Simulation summary

r2SCAN+rVV10 with HSE06 band edges run on Y2Se3 (Fddd), substitutional Ca impurity at the Y site (Ca_Y), 16g site at (0.12, 0.12, 0.38), under growth conditions most favorable to the defect finished: charge-state +1 formation energy (EF at the VB maximum) = 2.18 eV, charge-state 0 formation energy (EF at the VB maximum) = 1.50 eV, charge-state -1 formation energy (EF at the VB maximum) = 1.54 eV
r2SCAN with HSE06 band edges run on ScInB2O6 (R-3), substitutional Mg impurity at the Sc site (Mg_Sc), under the most favorable growth conditions for the defect (remark: further charges may be stable) finished: charge-state 0 formation energy (EF at the VB maximum) = 1.57 eV, charge-state -1 formation energy (EF at the VB maximum) = 2.84 eV
r2SCAN+rVV10 with HSE06 band edges run on Cu2HgSiTe3Se (Cm), Mg on Cu's site, in the growth that favours it most finished: charge-state +1 formation energy (EF at the VB maximum) = 0.64 eV, charge-state 0 formation energy (EF at the VB maximum) = 1.33 eV
r2SCAN with HSE06 band edges run on Ti4Ba2O9F2 (C2/m), antisite O on the F sublattice (O_F), under the most favorable growth conditions for the defect (remark: further charges may be stable) finished: charge-state 0 formation energy (EF at the VB maximum) = 1.93 eV, charge-state -1 formation energy (EF at the VB maximum) = 3.19 eV
r2SCAN+rVV10 with HSE06 band edges run on wurtzite InSb (P63mc), O on Sb's site, in the growth that favours it most (remark: further charges may be stable) finished: charge-state 0 formation energy (EF at the VB maximum) = 2.43 eV, charge-state -1 formation energy (EF at the VB maximum) = 2.70 eV
r2SCAN with HSE06 band edges run on B-Ta2O5, Cl interstitial (Cl_i), under the most favorable growth conditions for the defect (remark: further charges may be stable) finished: charge-state +1 formation energy (EF at the VB maximum) = 2.16 eV, charge-state 0 formation energy (EF at the VB maximum) = 5.43 eV, charge-state -1 formation energy (EF at the VB maximum) = 7.60 eV
r2SCAN with HSE06 band edges run on stannite ZnCu2GeSe4, vacant Zn site (Va_Zn), under the most favorable growth conditions for the defect (remark: further charges may be stable) finished: charge-state 0 formation energy (EF at the VB maximum) = 1.44 eV, charge-state -1 formation energy (EF at the VB maximum) = 1.46 eV, charge-state -2 formation energy (EF at the VB maximum) = 1.68 eV
r2SCAN with HSE06 band edges run on MgCaGe (Pnma), interstitial Mg (Mg_i), under the most favorable growth conditions for the defect (remark: further charges may be stable) finished: charge-state +2 formation energy (EF at the VB maximum) = 2.64 eV, charge-state +1 formation energy (EF at the VB maximum) = 2.88 eV, charge-state 0 formation energy (EF at the VB maximum) = 3.16 eV
r2SCAN with HSE06 band edges run on ilmenite-type ZnTiO3 (R-3), interstitial O, in the growth that favours it most finished: charge-state +2 formation energy (EF at the VB maximum) = 1.36 eV, charge-state +1 formation energy (EF at the VB maximum) = 1.93 eV, charge-state 0 formation energy (EF at the VB maximum) = 3.04 eV, charge-state -1 formation energy (EF at the VB maximum) = 6.20 eV, charge-state -2 formation energy (EF at the VB maximum) = 8.34 eV
r2SCAN with HSE06 band edges run on monoclinic Y2O3 (C2/m), S on O's site, site 2a at 0 0 0, in the growth that favours it most (remark: further charges may be stable) finished: charge-state +4 formation energy (EF at the VB maximum) = -2.55 eV, charge-state +3 formation energy (EF at the VB maximum) = -1.00 eV, charge-state +2 formation energy (EF at the VB maximum) = -0.48 eV, charge-state +1 formation energy (EF at the VB maximum) = 0.36 eV, charge-state 0 formation energy (EF at the VB maximum) = 1.24 eV, charge-state -1 formation energy (EF at the VB maximum) = 6.58 eV
r2SCAN+rVV10 with HSE06 band edges run on 2H-MoSeS, vacant Se site (Va_Se), under the most favorable growth conditions for the defect finished: charge-state 0 formation energy (EF at the VB maximum) = 1.69 eV, charge-state -1 formation energy (EF at the VB maximum) = 2.58 eV, charge-state -2 formation energy (EF at the VB maximum) = 4.12 eV
r2SCAN with HSE06 band edges run on GeTa2O6 (Cc), Ta on Ge's site, in the growth that favours it most finished: charge-state +3 formation energy (EF at the VB maximum) = -1.97 eV, charge-state +1 formation energy (EF at the VB maximum) = 2.90 eV, charge-state 0 formation energy (EF at the VB maximum) = 4.77 eV, charge-state -1 formation energy (EF at the VB maximum) = 7.57 eV
r2SCAN with HSE06 band edges run on Sr3P14 (P21/c), substitutional Ge impurity at the P site (Ge_P), 4e (0.38, 0.71, 0.73), under optimal growth conditions for forming this defect finished: charge-state +1 formation energy (EF at the VB maximum) = 0.24 eV, charge-state -1 formation energy (EF at the VB maximum) = 1.94 eV
r2SCAN+rVV10 with HSE06 band edges run on DyTlSe2 (R-3m), antisite Tl on the Se sublattice (Tl_Se), under the most favorable growth conditions for the defect (remark: further charges may be stable) finished: charge-state -3 formation energy (EF at the VB maximum) = 5.84 eV
r2SCAN with HSE06 band edges run on arsenopyrite-type RuSbTe (P21/c), N on Te's site, in the growth that favours it most finished: charge-state +3 formation energy (EF at the VB maximum) = 2.97 eV, charge-state +1 formation energy (EF at the VB maximum) = 3.73 eV, charge-state -1 formation energy (EF at the VB maximum) = 5.08 eV
r2SCAN with HSE06 band edges run on OsSbSe (P21/c), substitutional P impurity at the Se site (P_Se), under the most favorable growth conditions for the defect (remark: further charges may be stable) finished: charge-state -1 formation energy (EF at the VB maximum) = 1.02 eV